With DFT (r2SCAN), we obtain for Rh₈Nb [I4/mmm] a bulk modulus of 272 GPa. With DFT (r2SCAN), we obtain for Fe₄MnSiB₂ [I4/mcm] a mean phonon frequency (Mn) of 272 cm-1, a mean phonon frequency (Fe) of 229 cm-1, a mean phonon frequency (Si) of 366 cm-1 and a mean phonon frequency (B) of 515 cm-1. With DFT (r2SCAN), we obtain for Zn₂Te₃O₈ [C2/c] a highest polar longitudinal frequency of 761 cm-1. With r²SCAN+rVV10 with HSE06 band edges, we obtain for Te vacancy in Y2Te3 [R-3m] (site 6c at 0 0 0.22) (remark: further charges may be stable) a zero phonon line (electron capture at charge +2) of 0.83 eV, a relaxation energy (electron capture at charge +2) of 0.38 eV, a mean phonon energy (electron capture at charge +2) of 13 meV, a lower bound on the Huang Rhys factor (electron capture at charge +2) of 29.1, a classical barrier to nonradiative capture (electron capture at charge +2) of 0.14 eV and an emission peak if radiative (electron capture at charge +2) of 0.45 eV.